Calculated properties

We ran DFT-r2SCAN on SrLaCuS3 (Pnma) and found that its volume of the unit cell is 537.6 Å³, its number of atoms in the cell is 24 and its volume per atom is 22.40 Å³. When Pb₄SO₃ (Pm) is calculated with rVV10, the volume of the conventional unit cell (Z = 1) is 183.8 Å³ and the volume per atom is 22.97 Å³. We ran r²SCAN+rVV10 on Mg4Te3Se (P-4m2) and found that its volume of the conventional unit cell (8 atoms) is 251.1 Å³. When Cd2SSe (I-42d) is calculated with Stillinger-Weber (force field), the conventional cell volume is 419.6 Å³ and the number of formula units Z is 4. We ran r²SCAN+rVV10 on Sb₂Se₂S (Pnma) and found that its conventional cell volume is 543.2 Å³ and its number of formula units Z is 4. We ran DFT-r2SCAN on Rb₂PdS₂ (Immm) and found that its unit cell volume (10 atoms) is 264.9 Å³. We ran DFT-r2SCAN on CaGa2Si2 (P-3m1) and found that its conventional cell volume is 104.5 Å³, its number of atoms in the cell is 5 and its volume per atom is 20.90 Å³. We ran DFT-PBEsol on RhPt₂Zn₃ (P4/mmm) and found that its volume of the conventional unit cell is 81.71 Å³, its number of formula units Z is 1 and its volume per atom is 13.62 Å³.